DFT results

PBEsol run on Al4Ni2Ru3Nb (010) in Amm2, 6.3-Å-thick slab finished: computed Eg = 0.00 eV
HSE06 run on Ra2NaO6Br in Fm-3m finished: computed Eg = 2.86 eV
r2SCAN+D3(BJ)+SOC run on Al7Ag in Cmmm finished: computed Eg = 0.00 eV
r²SCAN run on Li2Sn(OH)6·2H2O in P21/c finished: computed Eg = 4.87 eV
HSE06 run on Na2GeO3 in Cmc21 finished: computed Eg = 4.91 eV
SCAN+rVV10 run on Ca4Mg4Sn3Ge in I4mm (remark: doubtful: the gap is so narrow that the bands may be crossed or inverted) finished: computed Eg = 0.04 eV
HSE06 run on C11H9FN2O3 in P-1 finished: computed Eg = 4.42 eV
r²SCAN run on Zr2S in P63/mmc finished: computed Eg = 0.00 eV
PBEsol run on AlMn5Nb4 in P4/mmm finished: computed Eg = 0.00 eV
r2SCAN+rVV10 run on rock-salt CaS in Fm-3m finished: computed Eg = 2.74 eV; vs expt.: band gap = 4.52 eV (cubic, single crystal, indirect, optical absorption)
HSE06+D3(BJ) run on Ge2Sn3S4Se6 in P3m1 finished: computed Eg = 0.64 eV
HSE06 run on SnHfSeTe3 in Pm finished: computed Eg = 0.00 eV